Crystal, Symmetry, Method, States at the Fermi level [per eV per atom]
Sr2Rh3IrGa4, P-4m2, r2SCAN, 0.38
LaCoAl, P2_1/c, r2SCAN, 0.59
TiTaNbW, F-43m, r2SCAN, 1.10
CaTa4Se8, R-3m, r2SCAN, 0.52
LaYZn2Ge2, P6_3/mmc, r2SCAN, 0.17
Hf2MnCo5B2, P4/mbm, r2SCAN, 0.27
NiCu3, P4/mmm, r2SCAN, 0.50
Y4In3Ga, P4/mmm, r2SCAN, 0.47
Zr5S2, C2/c, r2SCAN, 0.56
Hf6Ni2N, C2/m, r2SCAN, 0.69
Zr3Pd2Zn, P4mm, r2SCAN, 0.60
Sm5Ir3, P4/ncc, r2SCAN, 0.66
Zr12In3Sb, Pmmm, r2SCAN, 0.96
CaAg2AlS4, I-42m, r2SCAN, 0.39
CrMnCo2, I4/mmm, r2SCAN, 0.74
Ag4CuTe3Se8, C2/m, r2SCAN, 0.50